Computed values

At the SevenNet-l3i5 (machine-learned potential) level, rhombohedral Hg1 Pb1 Se2 (space group R-3m) shows a unit cell volume (hexagonal axes, 12 atoms) of 324.4 Å³.
At the r²SCAN+rVV10 level, orthorhombic Cr7C3 shows a unit cell volume (40 atoms) of 370.0 Å³ and a volume per atom of 9.250 Å³.
According to HISS, tetragonal Mn1 Si1 Zn1 (space group P4/nmm) (remark: not the ground state; doubtful) has a unit cell volume (6 atoms) of 97.28 Å³ and a volume per atom of 16.21 Å³.
At the r²SCAN level, monoclinic Br5 I1 In2 Sn2 (space group Cm) shows a unit cell volume of 749.0 Å³ and a number of formula units Z of 2.
At the r²SCAN level, CoAuAg2 (space group R3m) shows a unit cell volume (hexagonal axes) of 192.1 Å³ and a number of formula units Z of 3.
At the PBEsol level, NbZrTi2O8 (space group P422) shows a unit cell volume (Z = 1) of 122.1 Å³.
At the r²SCAN level, monoclinic Al2 As1 Ga2 N2 P1 (space group P2) shows a unit cell volume of 124.7 Å³ and a number of atoms in the cell of 8.
At the PBEsol level, trigonal Mo1 S1 Se1 Ti1 (space group P3m1) shows a unit cell volume of 60.53 Å³ and a number of atoms in the cell of 4.